Task: estimate the r2SCAN+rVV10 result for Rb<sub>4</sub>Cl<sub>3</sub>F (Cmmm, orthorhombic).
Answer: energy above the ground-state hull 46 meV/atom, energy of cohesion 3.41 eV atom⁻¹ and theoretical density 3.06 g/cm3